Computed values

[PET-OMAD-S (machine-learned potential)] Sn2GeSi2 [Imm2]: unit cell volume = 516.7 Å³, number of formula units Z = 4
[r²SCAN] BaSrZr2O6 [Pmc21]: unit cell volume = 288.0 Å³, number of formula units Z = 2